Simulation summary

At the r2SCAN+rVV10 level, SiS2 (space group P2_1/c, monoclinic) shows a unit-cell volume of 274.6 Å³ and a number of formula units Z of 4.
According to GGA-PBE, GaInAsN (space group R3m, rhombohedral) has a unit-cell volume (hexagonal axes, Z = 3) of 237.8 Å³ and a volume per atom of 19.82 Å³.
According to r²SCAN, MgGaAlS4 (space group Imma, orthorhombic) has a unit-cell volume of 524.7 Å³ and a number of formula units Z of 4.
According to r²SCAN, η-Mn3N2 (space group I4/mmm) (remark: not the ground state) has a unit-cell volume of 103.6 Å³ and a number of formula units Z of 2.
According to GGA-PBEsol, Na5Cl4Br (space group R-3m) has a unit-cell volume (hexagonal axes) of 681.6 Å³ and a number of formula units Z of 3.
At the r²SCAN level, Ti6Fe7Al16 (space group Fm-3m, cubic) shows a unit-cell volume (Z = 4) of 1667 Å³.
At the GGA-PBE level, CuCr2S4 (space group Fd-3m, cubic) shows a unit-cell volume of 954.2 Å³ and a number of formula units Z of 8.
According to r²SCAN, Sn9Si2C (space group P3m1) has a unit-cell volume (Z = 1) of 350.4 Å³.
According to r²SCAN, Ba2Pd4Ag3In3 (space group Cmmm, orthorhombic) has a unit-cell volume of 541.9 Å³ and a number of formula units Z of 2.
According to SevenNet-0 (machine-learned potential), LiO4Cl (space group Cmcm, orthorhombic) has a unit-cell volume of 304.6 Å³, a number of formula units Z of 4 and a volume per atom of 12.69 Å³.
According to GGA-PBE, rock-salt CaSe (space group Fm-3m, cubic) has a unit-cell volume of 211.6 Å³ and a number of formula units Z of 4.
According to r²SCAN, B3NPAs (space group Cm, monoclinic) has a unit-cell volume (24 atoms) of 250.0 Å³ and a volume per atom of 10.42 Å³.